YFe (Pnma) was studied in PBEsol, where its average volume per atom equals 19.8 A^3/atom.
NiMnO₂(OH) (Cmc2₁) was studied in r²SCAN+U, where its calculated energy band gap equals 2.20 eV.
Within r2SCAN, Ba3GeO5 (P4/ncc) is found to have a Ba 5p orbital occupancy per atom of 5.9, an occupied Ba 5p band centre relative to the VBM of -11.37 eV, a Ge 4s orbital occupancy per atom of 0.5, an occupied Ge 4s band centre relative to the VBM of -6.96 eV, a Ge 4p orbital occupancy per atom of 1.0 and an occupied Ge 4p band centre relative to the VBM of -4.23 eV.
Within r2SCAN, Pt2In3 (P-3m1) is found to have a mean on-site force constant Φii of Pt of 104 N/m and a mean on-site force constant Φii of In of 116 N/m.
YFe3Ge2 (C2/m) was studied in r²SCAN with spin–orbit coupling, where its magnetocrystalline anisotropy energy per unit volume equals 0.30 MJ/m³, its magnetocrystalline anisotropy energy equals 0.060 meV per magnetic atom, its anisotropy field equals 0.84 T, its magnetic hardness parameter κ equals 0.68, its upper limit of the energy product equals 164 kJ/m³ and its spin-only magnetisation equals 0.91 T.
Within HISS, TaNbBi2 (Pmm2) (+1% biaxial strain in the (010) plane) is found to have a strain energy per atom of 0.950 meV per atom and a mean biaxial stress (tension positive) of 1.109 GPa.
Within r2SCAN, TaV₂Ir (P4₂/mmc) is found to have an electric field gradient Vzz at Ta of 21.0 ×10²¹ V/m², a quadrupole asymmetry parameter for tantalum of 0.00, a magnitude of CQ(Ta) of 1611 MHz, a highest Ta NQR frequency of 345 MHz, an electric field gradient Vzz at V of 1.99 ×10²¹ V/m² and a quadrupole asymmetry parameter for vanadium of 0.65.
Within strained cells' levels (r²SCAN, without spin-orbit coupling), LiZr₂N₃ (Cmcm) is found to have a deformation potential E_def of the valence band of 2.7 eV.